First-principles data

vdW-DF run on HfSb2 [P4/nmm] finished: bulk modulus B = 77 GPa
HSE run on Mg₂Ca₆CN [#123], 1/1 superlattice finished: bulk modulus B = 41 GPa
r2SCAN+rVV10 run on CaHAsO₄·2H₂O [#9] finished: bulk modulus B = 51 GPa
r²SCAN run on Zr3As2 [Pnma] finished: bulk modulus B = 133 GPa